MgNiIr4Ga2 [P4/mmm]; r²SCAN; Ni 3d orbital occupancy per atom 8.6; occupied Ni 3d band centre relative to EF -2.68 eV; Ir 5d orbital occupancy per atom 8.2; occupied Ir 5d band centre relative to EF -3.03 eV; Ga 4s orbital occupancy per atom 1.2; occupied Ga 4s band centre relative to EF -7.93 eV
PuIrSn [P-62m]; r²SCAN; Sn 5s orbital occupancy per atom 1.2; occupied Sn 5s band centre relative to EF -7.84 eV; Sn 5p orbital occupancy per atom 2.5; occupied Sn 5p band centre relative to EF -3.15 eV
Sr2Pd3CuZn4 [P-4m2]; r²SCAN; Pd 4d orbital occupancy per atom 9.7; occupied Pd 4d band centre relative to EF -3.09 eV; Cu 3d orbital occupancy per atom 9.9; occupied Cu 3d band centre relative to EF -2.94 eV; Zn 3d orbital occupancy per atom 10; occupied Zn 3d band centre relative to EF -7.35 eV
Cs2TaCl6 [Fm-3m]; r2SCAN+rVV10; Cs 5p orbital occupancy per atom 6.0; occupied Cs 5p band centre relative to the VBM -8.82 eV; Ta 5d orbital occupancy per atom 3.4; Cl 3p orbital occupancy per atom 5.5; occupied Cl 3p band centre relative to the VBM -4.46 eV